Calculated properties

wurtzite BeO (P63mc); DFT-PBE; volume of the unit cell (4 atoms) 28.04 Å³
layered lithium cobalt dioxide; r2SCAN+U; volume of the unit cell (hexagonal axes) 95.52 Å³; number of atoms in the cell 12
Pb2AlTaO6 (Fm-3m); vdW-DF2; volume of the unit cell (Z = 4) 520.0 Å³; volume per atom 13.00 Å³
LiTaOsSn (#216); DFT-r2SCAN; volume of the unit cell 252.3 Å³; number of formula units Z 4
KBa3Hg2Sb2O12 (#224); r2SCAN+rVV10; volume of the unit cell 578.8 Å³; number of formula units Z 2
PdNiGa (#129); DFT (LDA); volume of the unit cell 76.95 Å³; number of formula units Z 2; volume per atom 12.83 Å³
Hf3NbCu4 (#123); MACE-MPA-0 (machine-learned potential); volume of the unit cell (8 atoms) 131.4 Å³; volume per atom 16.43 Å³
Sc2Cu2Sn (#127); DFT (LDA); volume of the unit cell (10 atoms) 167.4 Å³; volume per atom 16.74 Å³
Pd5ZnBi (P4/mmm); DFT-r2SCAN; volume of the unit cell 119.9 Å³; number of formula units Z 1
NiGa2Se4 (#121); DFT-PBE; volume of the unit cell 340.1 Å³; number of formula units Z 2; volume per atom 24.29 Å³
ordered Sn0.5Si0.5C (#186); PET-OMat-S (machine-learned potential); volume of the unit cell (8 atoms) 107.0 Å³
Ag2Hg2I3 (#12); r2SCAN+rVV10; volume of the unit cell 492.7 Å³; number of atoms in the cell 14; volume per atom 35.19 Å³
D88 pentatitanium trisilicide; optB86b-vdW; volume of the unit cell 244.3 Å³; number of formula units Z 2; volume per atom 15.27 Å³
Mg4NiO4(OH)2 (#164); r2SCAN+U+rVV10; volume of the unit cell (Z = 1) 113.1 Å³
Mg2LaPd9 (#166); DFT-PBEsol; volume of the unit cell (hexagonal axes, 36 atoms) 619.7 Å³
Sc2TiInO (P4/mmm); SevenNet-0 (machine-learned potential) (remark: doubtful: it relaxed to a cell whose proportions differ from the given one's by over 8%); volume of the unit cell 84.97 Å³; number of formula units Z 1; volume per atom 16.99 Å³
Cu5InP (P4/mmm); r2SCAN+rVV10; volume of the unit cell 94.48 Å³; number of atoms in the cell 7
BaPt4Ga (#216); DFT-HSE06; volume of the unit cell (24 atoms) 459.9 Å³
KNa2TlBr2Cl2 (#10); PBEsol+D3; volume of the unit cell (8 atoms) 223.5 Å³
UIrGe (Pnma); DFT-r2SCAN; volume of the unit cell (Z = 4) 228.4 Å³; volume per atom 19.03 Å³
Zn2Si2Bi3Sb (#5); SevenNet-l3i5 (machine-learned potential); volume of the unit cell (16 atoms) 501.3 Å³
WFeP2 (P21/m); DFT-r2SCAN; volume of the unit cell 108.5 Å³; number of atoms in the cell 8; volume per atom 13.56 Å³
Mg2CdZn3Te6 (P3m1); DFT-r2SCAN; volume of the unit cell 376.0 Å³; number of formula units Z 1
RuAsSe (#14); DFT-HSE06; volume of the unit cell 207.2 Å³; number of atoms in the cell 12; volume per atom 17.27 Å³